First-principles data

Task: estimate the DFT (LDA) result for MgS [F-43m].
Answer: cell volume (8 atoms) 179.5 Å³

Task: estimate the r2SCAN+U result for Cr₂WO₆ [No. 149].
Answer: cell volume V (9 atoms) 92.43 Å³

Task: estimate the DFT-r2SCAN result for ZnCr₂F₆ [No. 14].
Answer: unit-cell volume (18 atoms) 223.0 Å³

Q: What does DFT-r2SCAN give for AgI3 [R-3m]?
A: The unit cell volume (hexagonal axes, 12 atoms) is 477.0 Å³ and the volume per atom is 39.75 Å³.

Q: What does DFT-r2SCAN give for CdCuTiSe4 [I-4]?
A: The cell volume is 365.5 Å³ and the number of atoms in the cell is 14.

Q: What does DFT-r2SCAN give for TiIn [No. 123]?
A: The cell volume V (Z = 1) is 37.86 Å³.

Task: estimate the PBE+D3(BJ) result for NbSe2 [P63/mmc].
Answer: conventional cell volume 127.0 Å³, number of atoms in the cell 6 and volume per atom 21.17 Å³

Task: estimate the DFT-r2SCAN result for SiGe [No. 95].
Answer: volume of the conventional unit cell (8 atoms) 170.7 Å³ and volume per atom 21.33 Å³

Q: What does r2SCAN+U give for Mg9Ni8O18 [P321]?
A: The conventional cell volume is 653.8 Å³ and the number of atoms in the cell is 70.

Task: estimate the DFT-r2SCAN result for defect chalcopyrite CdAl2S4 [I-4].
Answer: volume of the unit cell 318.5 Å³ and number of formula units Z 2

Q: What does r2SCAN+U give for Y5W4Mo2O26 [P1]?
A: The unit cell volume (Z = 2) is 1082 Å³.

Q: What does MS-PBEl give for V2TiSiC4 [P3m1]?
A: The unit-cell volume (8 atoms) is 93.50 Å³.

Q: What does DFT-r2SCAN give for Sr₂CuF₆ [No. 64]?
A: The unit-cell volume is 536.4 Å³ and the number of atoms in the cell is 36.

Q: What does optB88-vdW give for ZnMoS4 [P2/c]?
A: The unit cell volume is 249.6 Å³ and the number of formula units Z is 2.

Q: What does DFT-PBEsol give for CuNb [Pm-3m]?
A: The unit-cell volume (2 atoms) is 29.45 Å³ and the volume per atom is 14.73 Å³.

Task: estimate the PET-OMat-S+D3(BJ) (machine-learned potential) result for indium monotelluride (InTe) [No. 166].
Answer: volume of the unit cell (hexagonal axes, Z = 6) 425.0 Å³